RbMgRuCl6 (space group P312); HSE06; max abs(m) in Ru atomic spheres 0.76 μB